Computed values

HfAg (space group P4/nmm); PBE0; formation energy -0.1 eV/atom
BaGaSn₃ (space group I4mm); DFT (r2SCAN); states at the Fermi level 0.37 per eV per atom
Al–Si–Zr–B–O–N glass (14.7 at.% Al, 14.7 at.% Si, 6 at.% Zr, 4.4 at.% B, 40.3 at.% O and 19.9 at.% N); DFT (r2SCAN) (remark: a learned potential made the glass); static dielectric constant 8.94
ZrFe₄Ga (space group F4̄3m); DFT (r2SCAN); electrons per atom (filled shells, Ga 4p) 2.6; band centre from the Fermi level (filled shells, Ga 4p) -3.42 eV
Na₂ZnSn₂S₆ (space group Fdd2); SCAN; formation energy -0.8 eV/atom
La2Ni4Si3P (space group P4mm); DFT (r2SCAN) (remark: metallic, and in good metals electrons carry most of the heat); bulk over shear modulus 1.76; longitudinal sound speed 5.80 km/s; transverse sound speed 3.30 km/s; mean sound speed 3.67 km/s; Debye temperature 433 K; minimum lattice thermal conductivity 1.1 W/(m K)
GaAl₂VO₆ (space group R3); r2SCAN+U; rms displacement at 298 K (Ga, c) 0.060 Å; rms displacement at 298 K (Ga, perpendicular to c) 0.056 Å; rms displacement at 298 K (Al, c) 0.060 Å; rms displacement at 298 K (Al, perpendicular to c) 0.057 Å; rms displacement at 298 K (V, c) 0.058 Å; rms displacement at 298 K (V, perpendicular to c) 0.053 Å
Cs2US2Cl4 (space group C2/m); r2SCAN+rVV10; field gradient Vzz (S) 0.36 ×10²¹ V/m²; field gradient's asymmetry (S) 0.07; quadrupole coupling size (S) 0.606 MHz; highest NQR line (S) 0.303 MHz; field gradient Vzz (Cl) 5.18 ×10²¹ V/m²; field gradient's asymmetry (Cl) 0.88
Ag2GaAlSe4 (space group I-4); r2SCAN+rVV10 and r2SCAN; strongest Raman line 177 cm-1; strongest Raman line percent of area 60; strongest Raman line efficiency 3100 ×10⁻⁹ per cm per sr; total Raman efficiency 5100 ×10⁻⁹ per cm per sr; mean electronic permittivity 6.84
Ba₂UO₄ (space group Pbam); r2SCAN+U; net magnetic moment 0.0 μB/atom
C₂₄H₂₈O₁₁S₂ (space group C2); r2SCAN+rVV10; distance to the next valence band 0.03 eV
InP/InGaAs (31.25% In) heterojunction on a (001) In₀.₄₃₇₅Ga₀.₅₆₂₅As substrate; HSE06 + SOC; electron barrier from the first layer into the second -0.252 eV; hole barrier from the first layer into the second -0.460 eV; calculated first layer's gap 1.396 eV; calculated second layer's gap 0.685 eV
In2V3Cl8 (space group C2/m); hybrid DFT (HSE06); calculated band gap 2.4 eV
MgHf₃Co₈ (space group P3m1); DFT (r2SCAN); field gradient Vzz (Mg) -0.01 ×10²¹ V/m²
Cmc2₁ Ca₃Ti₂O₇(100)/F4̄3m GaAs(110), coincidence cell 2; r2SCAN+rVV10; work of separation 0.711 J/m²; shortest distance across 1.89 Å; interface dipole -2.55 eV
Pm3̄m NiAl(110)/C2/m ZnV₂O₆(001); r2SCAN+rVV10 (remark: this method failed a lab check: work of separation); work of separation 1.08 J/m²
V₄Ru₅In (space group P4/mmm); DFT (r2SCAN); permittivity at 633 nm (ε1) 8.7; permittivity at 633 nm (ε2) 37
KMnCr₂O₈ (space group P1̄); r2SCAN+U; mean field temperature 45 K; Curie Weiss temperature -49 K
Ba₂AuGe₃ (space group Fmmm); DFT (r2SCAN); elastic constant (C11) 115 GPa; elastic constant (C12) 23.0 GPa; elastic constant (C13) 34.4 GPa; elastic constant (C22) 85.2 GPa; elastic constant (C23) 22.5 GPa; elastic constant (C33) 123 GPa
RhPCl₂ (space group P3m1), ultrathin sheet, number of layers: 1; r2SCAN+D3(BJ); cleavage energy 0.3 J/m2
GeSbTe glass (atomic ratio Ge:Sb:Te = 13:14:73); r2SCAN+rVV10 (remark: a learned potential made the glass); harmonic heat capacity (500 K) 0.207 J/(g K); harmonic heat capacity (600 K) 0.207 J/(g K)
La₃SiN (space group Pnma); r2SCAN+rVV10; formation energy -1.0 eV/atom
La₂AsSb (space group P4/mmm); r2SCAN+D3(BJ)-ATM; calculated band gap 0.0 eV
Ti2Pd2AlSb (space group I-42d), Al vacancy, in the growth that favours it most; r2SCAN with HSE06 band edges; formation energy with Fermi level in mid gap 2.68 eV
barium zinc pyrophosphate (space group P1̄); DFT (r2SCAN); distance to the next valence band 0.05 eV
AgCu7 (space group Fm-3m); MACE-MPA-0 (machine-learned potential); formation energy 0.1 eV/atom
Fe₄IrGa₅ (space group P4/mmm); MS-PBEl; net magnetic moment 0.3 μB/atom
YCo5P3 (space group Pnma); DFT (r2SCAN); states at the Fermi level 0.38 per eV per atom
Mg2GeSe4 (space group Pnma), F on Se's site, site 8d at 0.17 0.52 0.25, in the growth that favours it most; r2SCAN with HSE06 band edges; formation energy with Fermi level at valence band top (charge +1) 0.66 eV; formation energy with Fermi level at valence band top (charge 0) 1.97 eV; formation energy with Fermi level at valence band top (charge -1) 3.35 eV
Ga₃As₂Sb (space group P6₃mc); DFT-PBEsol; lowest optical phonon at the zone centre (negative if imaginary) 31.07 cm⁻¹; mean lattice thermal conductivity at 300 K 17.41 W/(m K); lattice thermal conductivity across the c axis at 300 K 19.89 W/(m K); lattice thermal conductivity along the c axis at 300 K 12.46 W/(m K); mean lattice thermal conductivity at 300 K with a single isotope of each element 17.73 W/(m K)
C₁₆H₁₂N₂S₂ (space group P2₁/m); r2SCAN+rVV10; energy above hull 219 meV/atom; cohesive energy 5.18 eV/atom; density 1.59 g/cm³
CH on MoSTe; HSE06 with r2SCAN's spin-orbit shift; calculated lower sheet's gap 1.49 eV; calculated upper sheet's gap 4.32 eV